At the r²SCAN+rVV10 level, orthorhombic MgHgTe2 in Pmn21, #31 (for T = 300 K) shows a lattice thermal conductivity within one 100 nm grain (a) of 0.83 W/(m K), a lattice thermal conductivity within one 100 nm grain (b) of 0.40 W/(m K) and a lattice thermal conductivity within one 100 nm grain (c) of 0.48 W/(m K).